Calculated properties

We ran r2SCAN+U fit to orders on MnVO$_{4}$ [No. 109] (transition: Curie) and found that its magnon bandwidth from energy mapping is 249 meV and its magnon stiffness by total-energy mapping analysis is 108 meV Å².
We ran r2SCAN+U fit to orders on RbCoF$_{4}$ [No. 14] and found that its magnon bandwidth from energy mapping is 42 meV, its Curie–Weiss temperature Θ$_{CW}$ from exchange parameters fitted to magnetic orderings is -324 K, its magnon velocity from energy mapping is 16.9 km s⁻¹ and its MFA antiferromagnetic transition temperature T_N by energy-mapping analysis is 321 K.
When Tl$_{2}$CrBr$_{4}$ [No. 64] is calculated with r2SCAN+rVV10 fit to orders, the magnon bandwidth from energy mapping is 185 meV and the Curie–Weiss temperature Θ$_{CW}$ from exchange parameters fitted to magnetic orderings is 717 K.
When NiCoF$_{6}$ [No. 148] is calculated with r2SCAN+U fit to orders, the magnon bandwidth from energy mapping is 86 meV.
We ran r2SCAN fit to orders on NaCr$_{5}$Se$_{8}$ [No. 12] and found that its magnon bandwidth from energy mapping is 106 meV and its Curie–Weiss temperature Θ$_{CW}$ from exchange parameters fitted to magnetic orderings is 414 K.
We ran r2SCAN+U fit to orders on RbFeF$_{4}$ (rubidium tetrafluoroferrate(III)) [No. 123] and found that its magnon bandwidth from energy mapping is 46 meV, its Curie–Weiss temperature Θ$_{CW}$ from exchange parameters fitted to magnetic orderings is -465 K, its magnon velocity from energy mapping is 18.8 km s⁻¹ and its MFA antiferromagnetic transition temperature T_N by energy-mapping analysis is 444 K.
We ran r2SCAN+U fit to orders on Cr$_{2}$VMoO$_{8}$ [No. 8] and found that its magnon bandwidth from energy mapping is 124 meV, its Curie–Weiss temperature Θ$_{CW}$ from exchange parameters fitted to magnetic orderings is 129 K and its magnon stiffness by total-energy mapping analysis is 65 meV Å².
When Ni(OH)2 [P-3m1] is calculated with r2SCAN+U+rVV10 fit to orders, the magnon bandwidth from energy mapping is 11 meV, the Curie–Weiss temperature Θ$_{CW}$ from exchange parameters fitted to magnetic orderings is 16 K and the magnon velocity from energy mapping is 0.9 km s⁻¹. In experiments on it, the Curie-Weiss temperature is 36 K (Curie-Weiss fit 90-300 K).
We ran r2SCAN+U fit to orders on Ac2NiMnO6 [Fm-3m] and found that its magnon bandwidth from energy mapping is 257 meV, its Curie–Weiss temperature Θ$_{CW}$ from exchange parameters fitted to magnetic orderings is 488 K and its magnon stiffness by total-energy mapping analysis is 184 meV Å².
When CrAt$_{3}$ [No. 148] is calculated with r2SCAN+rVV10 fit to orders, the magnon bandwidth from energy mapping is 45 meV, the Curie–Weiss temperature Θ$_{CW}$ from exchange parameters fitted to magnetic orderings is 170 K and the magnon stiffness by total-energy mapping analysis is 148 meV Å².
We ran r2SCAN+U fit to orders on BaNiOF$_{2}$ [No. 123] and found that its magnon bandwidth from energy mapping is 87 meV, its Curie–Weiss temperature Θ$_{CW}$ from exchange parameters fitted to magnetic orderings is -378 K, its magnon velocity from energy mapping is 32.2 km s⁻¹ and its MFA antiferromagnetic transition temperature T_N by energy-mapping analysis is 337 K.
When spinel cadmium chromium sulfide [No. 227] (transition: Curie) is calculated with r2SCAN fit to orders, the magnon bandwidth from energy mapping is 65 meV and the magnon stiffness by total-energy mapping analysis is 45 meV Å².